r2SCAN gives La<sub>2</sub>Ni<sub>4</sub>GaSi (P-3m1, no. 164) a bare intraband plasma frequency ħω_p of 4.50 eV, a lowest principal unscreened plasma frequency of 2.91 eV, an energy of the lowest plasmon mode of 12.76 eV, a −ε′/ε″ (633 nm) of 0.27, a fraction of incident sunlight absorbed by an opaque specimen of 41 % and a luminous transmittance T<sub>lum</sub> for a 10 nm thin film of 32 %.
r2SCAN gives Ni<sub>8</sub>AlAs<sub>2</sub> (Immm, no. 71) a bare intraband plasma frequency ħω_p of 3.55 eV, a lowest principal unscreened plasma frequency of 2.84 eV, an energy of the lowest plasmon mode of 18.99 eV, a −ε′/ε″ (633 nm) of 0.41, a fraction of incident sunlight absorbed by an opaque specimen of 38 % and a luminous transmittance T<sub>lum</sub> for a 10 nm thin film of 29 %.
r2SCAN+rVV10 gives YCu<sub>2</sub>Sb<sub>2</sub>O<sub>4</sub>S<sub>2</sub> (I4/mmm, no. 139) a bare intraband plasma frequency ħω_p of 1.83 eV, a lowest principal unscreened plasma frequency of 0.51 eV, an energy of the lowest plasmon mode of 1.04 eV, an above-plasmon transparency window width of 0.78 eV, a fraction of incident sunlight absorbed by an opaque specimen of 72 % and a luminous transmittance T<sub>lum</sub> for a 10 nm thin film of 62 %.
r2SCAN predicts that SmRuGe (Pnma, no. 62) has a bare intraband plasma frequency ħω_p of 2.77 eV, a lowest principal unscreened plasma frequency of 1.90 eV, an energy of the lowest plasmon mode of 16.41 eV, a fraction of incident sunlight absorbed by an opaque specimen of 49 %, a luminous transmittance T<sub>lum</sub> for a 10 nm thin film of 29 % and a spectral width of the hyperbolic regime of 0.00 eV.